We ran HSE06 hybrid DFT on the copper gold sulfide CuAuS (Cmme) and found that its volume of the conventional unit cell is 272.3 Å³, its number of atoms in the cell is 12 and its volume per atom is 22.69 Å³.

When L10 PtCo is calculated with WC, the volume of the unit cell (Z = 1) is 26.07 Å³ and the volume per atom is 13.03 Å³.

When intermetallic CuIn2Sn2 (I4/mmm) is calculated with PET-OMAD-S (machine-learned potential), the cell volume V (Z = 2) is 227.2 Å³.

We ran TM on intermetallic MnFePtGa (F-43m) and found that its unit cell volume (16 atoms) is 206.6 Å³.

When the tin strontium titanium oxide SnSrTi2O6 (P4mm) is calculated with DFT (PBE), the conventional cell volume (Z = 1) is 134.1 Å³ and the volume per atom is 13.41 Å³.

We ran DFT (PBE) on zinc-blende boron monophosphide (F-43m) and found that its cell volume is 94.15 Å³ and its number of formula units Z is 4.

When chalcopyrite SnMgAs2 (I-42d) is calculated with HSEsol, the cell volume is 432.5 Å³ and the number of atoms in the cell is 16.

We ran MACE-MPA-0 (machine-learned potential) on the lanthanum nickel germanide LaNi2Ge2 (I4/mmm) and found that its unit-cell volume is 175.4 Å³ and its number of atoms in the cell is 10.